formula  space group  system  theory  remark  result
Y8CuAl3  P63mc  (0001) surface, ending in Y over 3 Y  r2SCAN meta-GGA  -  work function φ 2.7 eV
La4RhIrTe2  No. 10  -  r²SCAN+rVV10  -  11 component of the elastic stiffness tensor in Voigt notation 106 GPa; 12 component of the elastic stiffness tensor in Voigt notation 45.2 GPa; 13 component of the elastic stiffness tensor in Voigt notation 50.3 GPa; 22 component of the elastic stiffness tensor in Voigt notation 106 GPa; 23 component of the elastic stiffness tensor in Voigt notation 50.3 GPa; 33 component of the elastic stiffness tensor in Voigt notation 108 GPa
K2Sr3I8  No. 12  -  r²SCAN+rVV10  -  hole effective mass at 2° from the normal to the bc plane 4.8 m_0; m*h,b 7.5 m_0; hole effective mass at 2° from the c axis 17 m_0
Rb4CsH5  No. 166  -  vdW-DF2  doubtful: it includes the strain energy of another functional's geometry  formation enthalpy -0.3 eV per atom
ScAgPo2  No. 164  -  r²SCAN+rVV10  -  hull distance 36 meV per atom; atomisation energy per atom 3.73 eV per atom; ρ 8.41 g/cc; formation energy E_f calculated with spin–orbit coupling (SOC) -0.565 eV per atom
AgPSe4  No. 2  -  HSE06 hybrid DFT  -  calculated smallest direct band-gap energy Eg,dir 1.13 eV; calculated band-gap energy (incl. SOC) 1.03 eV
GdInO3  P63cm  -  r2SCAN meta-GGA  -  piezoelectric charge coefficient d33 along the direction of its maximum 0.3 pC/N; maximum longitudinal piezoelectric constant e33 0.01 C/m²; maximum effective transverse piezoelectric coefficient e31,f 0.06 C/m²; piezoelectric d coefficient for hydrostatic loading 0.3 pC/N; minimum principal strain per unit electric field along the polar axis -0.3 pC/N; max. piezoelectric shear coefficient d_shear 0.4 pC/N
In2AlP2N  No. 8  -  r2SCAN meta-GGA  -  electron band mass 0.10 m_0
I4/mmm VNi3(101) on I41/a BaWO4(001), fit 3  -  -  r²SCAN+rVV10  this method failed a lab check: work of separation  work of interfacial separation 2.12 J/m²
Ca4N2ClI  No. 166  -  SevenNet-l3i5 (machine-learned potential)  -  wavenumber of the lowest-lying optical phonon at the Brillouin zone centre (negative if imaginary) 53.73 cm⁻¹
AgMg2InS4  I-42m  In vacancy  r²SCAN with HSE06 band edges  further charges may be stable  (3+/+) charge transition level above the VBM 0.17 eV; (3+/+) charge transition level below the CBM 2.64 eV; (+/0) charge transition level above the VBM 1.31 eV; donor ionization energy (+/0) 1.51 eV; acceptor ionization energy (0/-) 1.55 eV; (0/-) charge transition level below the CBM 1.27 eV
ZrCuSiP  No. 129  p-type transport  r²SCAN + SOC  The undoped crystal's own electrons and holes change the coefficient by 10 μV/K or more up to 10²¹ per cm³ at 300 K, up to 10²¹ at 600 K and up to 10²¹ at 900 K, and the second set's often at heavier doping and lower temperature too. Those values, of which some even have their sign reversed, hang on the overlap, and on giving electrons and holes the same relaxation time. r2SCAN can close a real gap. HSE06 gives these bands no gap  Seebeck coefficient at 900 K and a carrier concentration of 1e+18 cm⁻³ -16 uV/K; Seebeck coefficient at 900 K and a carrier concentration of 1e+19 cm⁻³ -16 uV/K; Seebeck coefficient at 900 K and a carrier concentration of 1e+20 cm⁻³ -16 uV/K; Seebeck coefficient at 900 K and a carrier concentration of 1e+21 cm⁻³ -9 uV/K